Crystal, Space group, Functional, Formation energy [eV/atom]
K2Cs2OBr2, "I4/mmm, tetragonal", PBEsol, -1.59
VTa4HfC6, P-3m1, PBEsol, -0.70